First-principles data

Task: estimate the r²SCAN result for LiCmP4O12 (space group C2/c, #15).
Answer: nearest neighbours (P–O) 1.49 Å, nearest neighbours (Li–O) 1.95 Å and nearest neighbours (Cm–O) 2.37 Å